Simulation summary

Y2Au3Sn2 in R-3m by DFT (r2SCAN) -> ħω_p (intraband, unscreened) 3.43 eV, minimum unscreened plasma energy over polarizations 2.69 eV, lowest plasmon energy 12.74 eV, −Re(ε)/Im(ε) at a wavelength of 633 nm 0.12, solar energy absorption of an opaque layer 40 %, T$_{vis}$ of a 10 nm film 21 %